Computed values

Task: estimate the PBE result for SrU2Se4 (I-42d).
Answer: unit-cell volume (Z = 4) 703.4 Å³ and volume per atom 25.12 Å³